Formula & Space group & Functional & Magnetization M [Bohr magnetons per atom] \\
\hline
Ca2Zr3O8 & P2_1, monoclinic & r²SCAN & 0.00 \\
1T-TiSe2 & - & optB86b-vdW & 0.00 \\
MgBe4S5 & Cmc2_1, orthorhombic & r²SCAN & 0.00 \\
KCoO2 & P4/nmm, tetragonal & r²SCAN & 0.00 \\
LiMn2O4 & Fd-3m, cubic & r²SCAN & 0.71 \\
Li2NbF6 & P-31m & PBE & 0.00 \\
CdCrF5 & Immm, orthorhombic & r2SCAN+U & 0.00 \\
Ca2MgMn2P2O2 & I4/mmm & r²SCAN & 0.00 \\
Au3Cd & P6_3/mmc, hexagonal & r²SCAN & 0.00 \\
LiV2O3(OH) & P2_1/m, monoclinic & r2SCAN+U+rVV10 & 0.50 \\
BaCN2 & Immm, orthorhombic & r2SCAN+rVV10 & 0.00 \\
NiHfN2 & I4_1/amd, tetragonal & r²SCAN & 0.00 \\